Calculated properties

calcium pentafluoroaluminate [P2_1/c, no. 14], negative charge carriers (e⁻) by r²SCAN + SOC → maximum PF/τ at 300 K 3.1 ×10¹⁰ W/(m K² s), maximum PF/τ at 600 K 8.8 ×10¹⁰ W/(m K² s), maximum PF/τ at 900 K 17 ×10¹⁰ W/(m K² s)
In4SeS [P-3m1] by optPBE-vdW → formation energy per atom -0.37 eV atom⁻¹
CsSbH2Cl8 [P-1], Ba on Cs's site, in equilibrium with the phases into which the crystal would decompose by r²SCAN+rVV10 with HSE06 band edges (remark: further charges may be stable) → energy of formation for net charge +1 with the electron chemical potential at the VBM -1.67 eV, energy of formation for net charge -1 with the electron chemical potential at the VBM 3.71 eV
lithium strontium molybdenum oxide Li3Sr2MoO6 [C2/m, no. 12] by r²SCAN+U → energy above the convex hull 95 meV/atom, calculated density 4.27 g/cm3
GaPoBr [Pnnm] by r²SCAN+rVV10 → energy above the convex hull 0.0 meV/atom, atomization energy per atom 2.90 eV atom⁻¹, calculated density 6.21 g/cm3, DFT+SOC formation energy -0.527 eV atom⁻¹
ilmenite cobalt(II) titanate by revPBE (remark: the highest polar mode's) → zone-centre transverse optical phonon frequency 623 1/cm
Pt2PdIn intermetallic [P2_1/m, no. 11] by r2SCAN meta-GGA → unscreened plasma energy of the conduction electrons 5.12 eV, minimum unscreened ħω_p over polarizations 4.64 eV, −ε′/ε″ (633 nm) 0.44, solar absorptivity of the opaque material 35 %, visible light transmittance of a 10 nm film 26 %, hyperbolic window width 0.00 eV
La2AgZn2 [P4/mbm] by r2SCAN meta-GGA → absorptive part of the interband relative permittivity at 0.5 eV 108, absorptive part of the interband relative permittivity at 0.75 eV 83, absorptive part of the interband relative permittivity at 1 eV 61, absorptive part of the interband relative permittivity at 1.25 eV 38, absorptive part of the interband relative permittivity at 1.5 eV 24, absorptive part of the interband relative permittivity at 2 eV 17
Ni7Sn intermetallic [Fm-3m, no. 225], neutral vacancy on the nickel sublattice (next to 12 Ni), 32-atom host supercell, Sn-rich regime by OFR2 (remark: doubtful: it includes the strain energy of another functional's geometry) → defect formation energy 1.74 eV
C8H8HgN4S2 [Fdd2, no. 43] by HSE06 hybrid DFT → theoretical smallest valence-to-conduction band separation at the same k-point 3.94 eV, theoretical E_gap with SO coupling 3.83 eV, theoretical min. direct gap (incl. SOC) 3.91 eV
CoNiAgIr [Pmm2], -0.5% uniaxial strain along [010] by r2SCAN meta-GGA → lowest optical phonon frequency at Γ (imaginary shown as negative) 85.60 1/cm
Nb2 S5 Se1 W1 [Cm, no. 8] by r²SCAN+rVV10 → product of resistivity and electron mean free path along the least favourable axis 814 ×10⁻¹⁶ Ω m²
sodium lithium scandium bromide NaLi2ScBr6 [C2, no. 5] by r²SCAN+rVV10 → electron occupation of the 3d subshell per scandium atom 1.5, electron occupation of the 4p subshell per bromine atom 5.6, band center ε_4p − E_VBM of occupied Br states -1.33 eV
Cl1 H4 K5 [R-3m, no. 166] by r²SCAN + SOC → r²SCAN bandgap including SOC 4.07 eV
NbCoRuAl intermetallic [F-43m, no. 216] by r2SCAN meta-GGA → mean Bader atomic volume of niobium 12.9 Å³, mean Bader atomic volume of cobalt 14.4 Å³, mean Bader atomic volume of ruthenium 21.9 Å³, mean Bader atomic volume of aluminum 6.7 Å³
Ca4MgAu [F-43m], In substituting for Mg, 1 in 4 by HSE06 hybrid DFT → substitution energy -0.90 eV
silver palladium fluoride Ag4PdF5 [I4/m, no. 87] by r2SCAN meta-GGA → shear modulus 16.7 GPa, Young's modulus (Y) 46.1 GPa, Poisson's ratio ν 0.38, calculated density 7.16 g/cm3, K 53.8 GPa, universal anisotropy index (5G_V/GR + KV/KR − 6) 1.1
C9H10HoNO9 [P-1, no. 2] by r²SCAN+rVV10 → elastic tensor component C24 -0.8 GPa, elastic tensor component C25 3.1 GPa, elastic tensor component C26 2.3 GPa, elastic tensor component C34 -4.2 GPa, elastic tensor component C35 19.2 GPa, elastic tensor component C36 -1.8 GPa
Sc6Ru5Ga [Immm] by r2SCAN meta-GGA → spectral position of the reflectivity minimum 440 nm, reflectivity at the dip wavelength 40 %
a-Lu0.7Sn0.3O1.65 on top of GaN by dielectric-dependent PBE0 (remark: a learned potential made the glass) → theoretical Eg of the dielectric 4.544 eV
Tl3In3VBr8 [R-3m] by HSE06 hybrid DFT → theoretical smallest valence-to-conduction band separation at the same k-point 2.09 eV, theoretical E_gap with SO coupling 1.97 eV
ordered Bi2Te0.5S2.5 [C2/m, no. 12] by r²SCAN + SOC → r²SCAN bandgap including SOC 0.19 eV
As1 O9 P3 [Cc, no. 9] by r2SCAN meta-GGA → K 27.5 GPa
rubidium copper phosphide RbCu4P2 [R-3m, no. 166] by r2SCAN meta-GGA → reflectance (λ = 450 nm) 41 %, reflectance (λ = 550 nm) 40 %, reflectance (λ = 633 nm) 34 %, reflectance (λ = 650 nm) 34 %
cerium americium oxide Ce2AmO6 [P-3m1, no. 164] by r2SCAN meta-GGA → real permittivity ε′ at 633 nm 5.3, imaginary relative permittivity (2nk) at 633 nm 2.3
F1 Lu1 S1 [R-3m, no. 166], mobile holes (h⁺) by r²SCAN + SOC → thermoelectric power (TEP) at 600 K with doping of 1e+18 per cubic centimetre 607 μV/K, thermoelectric power (TEP) at 600 K with doping of 1e+19 per cubic centimetre 411 μV/K, thermoelectric power (TEP) at 600 K with doping of 1e+20 per cubic centimetre 230 μV/K, thermoelectric power (TEP) at 600 K with doping of 1e+21 per cubic centimetre 84 μV/K
sodium scandium titanium telluride Na3Sc3TiTe8 [R-3m, no. 166] by r²SCAN+rVV10 → density of states at the Fermi level with spin-orbit coupling 0.10 per eV per atom
YbNi [Pnma] by r2SCAN meta-GGA → d ln M/d ln V -0.91, K 62.1 GPa
magnesium oxide [Fm-3m, no. 225], vacancy on the magnesium sublattice neighboring a hydrogen interstitial by HSE06 hybrid DFT (remark: shallow levels aren't counted) → upper limit of the stable charge-state range 1 e, most negative stable charge state -3 e
Pb3FeF9·H2O [P-1, no. 2] by r²SCAN+U shifted to the HSE06 gap → n(0) 1.75, clamped-ion dielectric permittivity ε(∞) 3.06, refractive index at 589 nm 1.78, birefringence Δn at long wavelengths 0.013, 589 nm birefringence 0.015, Abbe value 36
Sc3Mg2Al [P4/mmm] by r2SCAN meta-GGA (remark: metallic, and in good metals electrons carry most of the heat) → B/G 1.65, longitudinal elastic wave velocity (vl) 6.35 km/s, transverse speed of sound 3.68 km/s, average speed of sound 4.08 km/s, Debye temperature (ΘD) 435 K, amorphous limit of the lattice thermal conductivity 0.98 W/(m·K)
silver tantalum sulfide AgTaS3 [Cmcm, no. 63], antisite tantalum on the silver sublattice by r²SCAN with HSE06 band edges (remark: further charges may be stable) → E(2+/+) - E_VBM 0.06 eV, E_CBM - E(2+/+) 0.33 eV